formula  space group  functional  conventional cell volume [Å³]  number of formula units Z
TaMo7  P4/mmm  DFT (PBEsol)  124.6  1